Q: What does HSE06 give for Mo$_{2}$ThAcRa$_{4}$O$_{12}$ (Pm, No. 6)?
A: The calculated minimum direct energy gap is 1.43 eV, the crystallographic density D$_{x}$ is 8.50 g/cm^3 and the E$_{hull}$ (compound itself excluded from the hull) is 16 meV atom⁻¹.

Task: estimate the MPB, on r2SCAN with the gap of HSE06 result for Ti$_{2}$Al$_{2}$BaO$_{8}$ (P$\bar{3}$, No. 147).
Answer: minimum wavelength for anomalous GVD in a waveguide 713 nm

Task: estimate the TM result for CaLaAgSeTe2 (Cmcm).
Answer: volume per atom 28.5 Å³ per atom

Task: estimate the rev-vdW-DF2 result for WTa$_{3}$Se$_{8}$ (R$\bar{3}$m, No. 166).
Answer: calculated band gap E$_{g}$ 0.00 eV

Task: estimate the r2SCAN with HSE06 band edges result for the point defect Dy$_{\mathrm{K}}$ in KSi$_{2}$P$_{3}$ (C2/c, No. 15) (frac. coords [0.17, 0.44, 0.43], Wyckoff symbol 8f) (remark: further charges may be stable; 4f levels left out).
Answer: (+1/+2) CTL above the VBM 1.62 eV and (+1/+2) CTL below the CBM 0.06 eV

Task: estimate the r2SCAN+rVV10 result for BiY$_{5}$Sb$_{4}$ (R$\bar{3}$m, No. 166).
Answer: Fermi-level DOS projected onto Y 4d orbitals (per eV per Y atom) 0.15, Fermi-level DOS projected onto Bi 6s orbitals (per eV per Bi atom) 0.00, Fermi-level DOS projected onto Bi 6p orbitals (per eV per Bi atom) 0.13, Fermi-level DOS projected onto Sb 5s orbitals (per eV per Sb atom) 0.00 and Fermi-level DOS projected onto Sb 5p orbitals (per eV per Sb atom) 0.083

Q: What does r2SCAN give for Zr2Pd2GaBi (I-42d)?
A: The elastic constant C$_{11}$ is 179 GPa, the elastic constant C$_{12}$ is 95.0 GPa, the elastic constant C$_{13}$ is 93.0 GPa, the elastic constant C$_{33}$ is 178 GPa, the elastic constant C$_{44}$ is 62.1 GPa and the elastic constant C$_{66}$ is 62.3 GPa.

Task: estimate the r2SCAN result for 2H-AuAlO2 (P63/mmc) (at 600 K).
Answer: median mean free path of heat carriers 15 nm, v$_{median}$ of heat-carrying phonons 3.9 km/s and median τ of heat-carrying phonons 5.5 ps

Task: estimate the r2SCAN+rVV10 result for HfU$_{2}$Na$_{2}$Se$_{6}$ (C2/m, No. 12).
Answer: Fermi-level DOS projected onto U 6d orbitals (per eV per U atom) 0.026, Fermi-level DOS projected onto U 5f orbitals (per eV per U atom) 0.32, Fermi-level DOS projected onto Hf 5d orbitals (per eV per Hf atom) 0.031 and Fermi-level DOS projected onto Se 4p orbitals (per eV per Se atom) 0.016

Task: estimate the r2SCAN+rVV10 result for C$_{20}$H$_{20}$O$_{6}$ (P$\bar{1}$, No. 2).
Answer: distance to the convex hull 201 meV atom⁻¹, cohesive energy per atom 5.01 eV per atom and crystallographic density D$_{x}$ 1.43 g/cm^3

Q: What does PBEsol+SOC give for Cu$_{6}$CrHf (P4/mmm, No. 123) (superlattice with 1/1 periodicity)?
A: The net magnetization is 0.57 μ_B/atom.

Q: What does HSE06 give for C$_{9}$H$_{20}$Br$_{5}$N (I$\bar{4}$, No. 82)?
A: The high-frequency relative permittivity is 2.99, the refraction index is 1.73, the linear birefringence is 0.041, the R (below E$_{g}$) is 0.072 and the electronic polarizability α$_{e}$ is 38.0 Å³ per formula unit.

Task: estimate the r2SCAN result for Al$_{3}$Ir$_{2}$NiHf$_{2}$Sc (Amm2, No. 38).
Answer: bulk modulus B 160 GPa

Task: estimate the r2SCAN result for Tl$_{3}$Dy$_{5}$ (I4/mcm, No. 140).
Answer: bulk resistivity times mean free path along the axis where the product is largest 73.9 ×10⁻¹⁶ Ω m²

Task: estimate the HSE06 with spin–orbit coupling result for valence-band holes in Cd$_{4}$MgTe$_{5}$ (I$\bar{4}$m2, No. 119).
Answer: thermoelectric power at 300 K and a carrier density of 1e+18 cm⁻³ 476 μV K⁻¹, thermoelectric power at 300 K and a carrier density of 1e+19 cm⁻³ 282 μV K⁻¹, thermoelectric power at 300 K and a carrier density of 1e+20 cm⁻³ 110 μV K⁻¹ and thermoelectric power at 300 K and a carrier density of 1e+21 cm⁻³ 27 μV K⁻¹

Q: What does r2SCAN+rVV10 give for NpCs$_{2}$Br$_{6}$ (Fm$\bar{3}$m, No. 225)?
A: The K/G is 1.98, the speed of sound (longitudinal) is 2.25 km/s, the transverse speed of sound is 1.24 km/s, the mean sound speed is 1.38 km/s, the T$_{D}$ is 124 K and the lower limit of lattice thermal conductivity is 0.24 W/m-K.

Q: What does r2SCAN give for Ni$_{2}$MnTa (P4/mmm, No. 123)?
A: The net magnetization is 0.47 μ_B/atom.

Task: estimate the r2SCAN+rVV10 result for C$_{9}$H$_{12}$ClN$_{3}$O$_{3}$Zn (P$\bar{1}$, No. 2).
Answer: m$_{e}$* (DOS) 4.2 m_e, N$_{c}$ at 300 K 2.1e+20 cm⁻³, energy separation to the next conduction band 0.22 eV, m$_{h}$ 6.6 m_e, effective hole mass for density of states calculations 6.4 m_e and effective DOS N$_{v}$ (T = 300 K) 4.1e+20 cm⁻³

Task: estimate the r2SCAN+rVV10 result for CeNI (P4/nmm, No. 129).
Answer: bulk modulus B 38 GPa

Q: What does PBEsol give for the point defect V$_{\mathrm{Ir}}^{0}$ in Rh$_{7}$Ir (Fm$\bar{3}$m, No. 225) (rhodium-rich, 32 atoms/cell)?
A: The energy of formation is 1.84 eV.

Q: What does r2SCAN give for IrP2O7 (P-1)?
A: The average on-site force constant of Ir is 700 N/m, the average on-site force constant of P is 929 N/m and the average on-site force constant of O is 374 N/m.

Q: What does PBEsol give for Mg$_{3}$CdO$_{4}$ (Cmmm, No. 65)?
A: The ΔE$_{f}$ is -2.32 eV per atom.

Task: estimate the HSE06 with spin–orbit coupling result for free carriers (electrons) in C$_{16}$H$_{11}$Cl$_{4}$CsO$_{6}$ (P$\bar{1}$, No. 2).
Answer: thermoelectric power at 300 K and a carrier density of 1e+18 cm⁻³ -645 μV K⁻¹, thermoelectric power at 300 K and a carrier density of 1e+19 cm⁻³ -446 μV K⁻¹, thermoelectric power at 300 K and a carrier density of 1e+20 cm⁻³ -251 μV K⁻¹ and thermoelectric power at 300 K and a carrier density of 1e+21 cm⁻³ -90 μV K⁻¹

Q: What does r2SCAN+U give for CrSrF$_{4}$ (I4/mcm, No. 140)?
A: The m* of holes parallel to the (001) plane is 25 m_e and the hole mass parallel to the c-axis is 42 m_e.

Task: estimate the r2SCAN result for InAu$_{4}$Pd (C2/m, No. 12) (remark: metallic, and in good metals electrons carry most of the heat).
Answer: electronic heat conductivity λ$_{e}$ at 300 K by the Wiedemann–Franz–Lorenz law 91 W/m-K, K/G 6.18, speed of sound (longitudinal) 3.30 km/s, transverse speed of sound 1.20 km/s, mean sound speed 1.37 km/s, T$_{D}$ 157 K and lower limit of lattice thermal conductivity 0.47 W/m-K

Task: estimate the r2SCAN+rVV10 result for a chemically disordered alloy of Zn$_{0.75}$Mg$_{0.25}$Se (P6$_{3}$mc, No. 186).
Answer: mixing enthalpy 10.7 meV atom⁻¹, solid-solution interaction parameter W 0.114 eV per shared site, crystallographic density D$_{x}$ 4.77 g/cm^3 and relative excess volume V^E/V$_{Vegard}$ 0.0 %

Task: estimate the HSE06 result for the point defect Pb$_{\mathrm{Mg}}$ (12-fold site) in Zn$_{4}$Mg$_{6}$Sr (P$\bar{6}$m2, No. 187) (1 out of 18).
Answer: substitution energy -0.02 eV

Task: estimate the r2SCAN result for Ag2Au4Ga3 (Cmce).
Answer: Im ε$_{inter}$ at ħω = 3 eV 8.1 and Im ε$_{inter}$ at ħω = 5 eV 4.3

Q: What does r2SCAN+U give for W$_{2}$CoLi$_{2}$O$_{8}$ (P$\bar{1}$, No. 2)?
A: The pressure coefficient of the band gap dE_g/dP is -20.8 meV/GPa, the calculated band-gap deformation potential dE_g/d ln V is 2.46 eV, the calculated volume deformation potential of the minimum direct band gap is 2.46 eV, the volume dependence of the magnetic moment, ∂ln m/∂ln V is 0.03 and the bulk modulus (K) is 118 GPa.

Q: What does r2SCAN give for Ba2PtZn6Al (R-3m)?
A: The number of 3p electrons per aluminum atom in filled states is 3.6 and the DOS-weighted average of E − E$_{F}$ over occupied Al 3p states is -2.62 eV.

Task: estimate the r2SCAN result for MgCd2RuO6 (P21/c).
Answer: bulk resistivity times mean free path along the axis where the product is largest 44.9 ×10⁻¹⁶ Ω m² and spin polarisation of the current 100 %

Task: estimate the r2SCAN result for ZrOsP (P-62m).
Answer: average Bader volume per Zr atom 12.5 Å3, average Bader volume per Os atom 17.9 Å3 and average Bader volume per P atom 15.6 Å3